Calculated properties

* Zr4GeN2 (space group Cmcm): DFT (r2SCAN) volume of the conventional unit cell (28 atoms) 436.0 Å³, volume per atom 15.57 Å³
* Fe5IrSi2 (space group P-4m2): DFT (r2SCAN) unit cell volume (Z = 1) 93.20 Å³
* Bi2Se (space group P-3m1): DFT (PBEsol) volume of the conventional unit cell (12 atoms) 360.8 Å³, volume per atom 30.06 Å³
* Sc2NiGe (space group Pmn2_1): DFT (PBE) cell volume V 144.6 Å³, number of formula units Z 2, volume per atom 18.07 Å³
* Ca3AlO (space group Pm-3m): SG4 conventional cell volume 110.5 Å³, number of formula units Z 1, volume per atom 22.09 Å³
* Mg2PtSi (space group P63/mmc): HSE06+D3 conventional cell volume (8 atoms) 127.4 Å³
* Na3AsP2H18 (space group P-3m1): PET-OMat-S (machine-learned potential) cell volume 222.0 Å³, number of formula units Z 1
* YAgO2 (space group P6_3/mmc): WC unit cell volume (Z = 2) 129.8 Å³
* GeO2 (germanium dioxide) (space group P4_12_12): DFT (LDA) cell volume V (12 atoms) 164.9 Å³
* SnSi4C3Ge2 (space group Imm2): GFN1-xTB (tight binding) unit cell volume 326.7 Å³, number of formula units Z 2, volume per atom 16.33 Å³
* zinc-blende aluminum arsenide: DFT (PBE) cell volume V 188.7 Å³, number of formula units Z 4
* AgScS2 (space group P3m1): WC unit cell volume 80.42 Å³, number of atoms in the cell 4, volume per atom 20.11 Å³